Task: estimate the PET-OMAD-S (machine-learned potential) result for TaNbN [P4/nmm].
Answer: frequency of the lowest Γ-point optical mode (negative values denote imaginary frequencies) 97.60 cm-1, average linear thermal expansion coefficient at 300 K 6.662 ppm/°C, macroscopic Grüneisen parameter at 300 K 1.720, molar heat capacity at constant pressure and 300 K 62.94 J/(mol K) and entropy (298.15 K) 74.76 J/(mol K)

Task: estimate the DFT (PBEsol) result for Zr3NbN4 [Pm-3m].
Answer: frequency of the lowest Γ-point optical mode (negative values denote imaginary frequencies) 161.8 cm-1, average linear thermal expansion coefficient at 300 K 7.050 ppm/°C, macroscopic Grüneisen parameter at 300 K 2.081, molar heat capacity at constant pressure and 300 K 161.28 J/(mol K) and entropy (298.15 K) 163.52 J/(mol K)

Task: estimate the DFT (PBEsol) result for Be4CdTe5 [I-4m2].
Answer: frequency of the lowest Γ-point optical mode (negative values denote imaginary frequencies) 38.64 cm-1, mean electronic dielectric constant ε∞ 7.895, average linear thermal expansion coefficient at 300 K 6.673 ppm/°C, macroscopic Grüneisen parameter at 300 K 0.758, molar heat capacity at constant pressure and 300 K 216.0 J/(mol K) and entropy (298.15 K) 315.0 J/(mol K)

In the lab, BaSi2 (Pnma) shows a linear thermal expansion coefficient of 8.2 10⁻⁶/K (293 to 923 K) and a linear thermal expansion coefficient of 8.4 10⁻⁶/K (300 to 1373 K).
Task: estimate the PET-OMAD-S (machine-learned potential) result for trigonal BaSi2 [P-3m1].
Answer: frequency of the lowest Γ-point optical mode (negative values denote imaginary frequencies) 140.3 cm-1, average linear thermal expansion coefficient at 300 K 10.34 ppm/°C, linear thermal expansion coefficient perpendicular to the c axis at 300 K 11.22 ppm/°C, linear thermal expansion coefficient parallel to the c axis at 300 K 8.583 ppm/°C, macroscopic Grüneisen parameter at 300 K 1.018 and molar heat capacity at constant pressure and 300 K 68.97 J/(mol K)